Simulation summary

| Compound | Symmetry | System | Method | Highest power factor over relaxation time (with a coefficient of at least 100 microvolt per K, 300 K) [×10¹⁰ W/(m K² s)] |
|---|---|---|---|---|
| AlNbO4 | C2/m | electrons | r2SCAN + spin-orbit coupling | 7.5 |